DFT results

compound; symmetry; case; method; remark; result
BaS4O13; C2/c; p-type conduction; HSE06+SOC; The holes are so heavy that they may hop rather than move in bands, which the calculation assumes; "Seebeck coefficient at 300 K and a carrier concentration of 1e+18 cm⁻³ 778 uV/K; Seebeck coefficient at 300 K and a carrier concentration of 1e+19 cm⁻³ 580 uV/K; Seebeck coefficient at 300 K and a carrier concentration of 1e+20 cm⁻³ 381 uV/K; Seebeck coefficient at 300 K and a carrier concentration of 1e+21 cm⁻³ 179 uV/K"
CdPuF5; C2/c; -; DFT-r2SCAN; -; electron effective mass along c 7.7 m0
L21 Co2ZrAl; -; -; r²SCAN+SOC; -; "magnetocrystalline anisotropy constant -0.93 MJ/m³; E_MCA -0.16 meV per magnetic atom"
Hg3S2Se; Cmc2_1; -; PET-MAD-S 1.6 (machine-learned potential); -; formation enthalpy -0.2 eV per atom